La₅Si₂P₂ (Cmce, orthorhombic) was studied in r2SCAN+rVV10, where its lanthanum 5d density of states at the Fermi energy per eV per lanthanum atom equals 1.22, its lanthanum 4f density of states at the Fermi energy per eV per lanthanum atom equals 0.093, its silicon 3p density of states at the Fermi energy per eV per silicon atom equals 0.21 and its phosphorus 3p density of states at the Fermi energy per eV per phosphorus atom equals 0.083. Ga₁₀PtLa₂ (I4/mmm, tetragonal) was studied in r2SCAN, where its lanthanum 5d density of states at the Fermi energy per eV per lanthanum atom equals 0.24, its lanthanum 4f density of states at the Fermi energy per eV per lanthanum atom equals 0.10, its platinum 5d density of states at the Fermi energy per eV per platinum atom equals 0.073, its gallium 4s density of states at the Fermi energy per eV per gallium atom equals 0.052 and its gallium 4p density of states at the Fermi energy per eV per gallium atom equals 0.14. Within r2SCAN, MoTa₂Hf (P4/mmm, tetragonal) is found to have a hafnium 5d density of states at the Fermi energy per eV per hafnium atom of 1.07, a tantalum 5d density of states at the Fermi energy per eV per tantalum atom of 1.07 and a molybdenum 4d density of states at the Fermi energy per eV per molybdenum atom of 0.82. Within r2SCAN, Bi₅Pd₆Ca₃ (Immm, orthorhombic) is found to have a calcium 3d density of states at the Fermi energy per eV per calcium atom of 0.29, a palladium 4d density of states at the Fermi energy per eV per palladium atom of 0.29, a bismuth 6s density of states at the Fermi energy per eV per bismuth atom of 0.035 and a bismuth 6p density of states at the Fermi energy per eV per bismuth atom of 0.49. Within r2SCAN, Ga₂La₃ (C2/c, monoclinic) is found to have a lanthanum 5d density of states at the Fermi energy per eV per lanthanum atom of 0.61, a lanthanum 4f density of states at the Fermi energy per eV per lanthanum atom of 0.079, a gallium 4s density of states at the Fermi energy per eV per gallium atom of 0.018 and a gallium 4p density of states at the Fermi energy per eV per gallium atom of 0.26. Nb₃Sc₂Si₃ (Amm2, orthorhombic) was studied in r2SCAN, where its scandium 3d density of states at the Fermi energy per eV per scandium atom equals 0.39, its niobium 4d density of states at the Fermi energy per eV per niobium atom equals 0.62 and its silicon 3p density of states at the Fermi energy per eV per silicon atom equals 0.069. ZnAuAgHf (F4̄3m, cubic) was studied in r2SCAN, where its hafnium 5d density of states at the Fermi energy per eV per hafnium atom equals 0.85, its silver 4d density of states at the Fermi energy per eV per silver atom equals 0.067, its gold 5d density of states at the Fermi energy per eV per gold atom equals 0.078 and its zinc 3d density of states at the Fermi energy per eV per zinc atom equals 0.007. Li2PtSb (F-43m) was studied in r2SCAN, where its platinum 5d density of states at the Fermi energy per eV per platinum atom equals 0.36, its antimony 5s density of states at the Fermi energy per eV per antimony atom equals 0.035 and its antimony 5p density of states at the Fermi energy per eV per antimony atom equals 0.60. ordered In₀.₅Ga₀.₅S (I4/mcm, tetragonal) was studied in r2SCAN, where its indium 5s density of states at the Fermi energy per eV per indium atom equals 0.023, its indium 5p density of states at the Fermi energy per eV per indium atom equals 0.030, its gallium 4s density of states at the Fermi energy per eV per gallium atom equals 0.00, its gallium 4p density of states at the Fermi energy per eV per gallium atom equals 0.002 and its sulfur 3p density of states at the Fermi energy per eV per sulfur atom equals 0.023. Within r2SCAN+rVV10, Pt₃NiTe₈ (C2/m, monoclinic) is found to have a nickel 3d density of states at the Fermi energy per eV per nickel atom of 0.55, a platinum 5d density of states at the Fermi energy per eV per platinum atom of 0.19, a tellurium 5s density of states at the Fermi energy per eV per tellurium atom of 0.023 and a tellurium 5p density of states at the Fermi energy per eV per tellurium atom of 0.35. Within r2SCAN, PtZnSr₂O₆ (P2₁/c, monoclinic) is found to have a strontium 4d density of states at the Fermi energy per eV per strontium atom of 0.065, a zinc 3d density of states at the Fermi energy per eV per zinc atom of 0.046, a platinum 5d density of states at the Fermi energy per eV per platinum atom of 1.22 and an oxygen 2p density of states at the Fermi energy per eV per oxygen atom of 0.38. ditantalum silicide (Ta₂Si) (Pnma, orthorhombic) was studied in r2SCAN, where its tantalum 5d density of states at the Fermi energy per eV per tantalum atom equals 0.40 and its silicon 3p density of states at the Fermi energy per eV per silicon atom equals 0.059.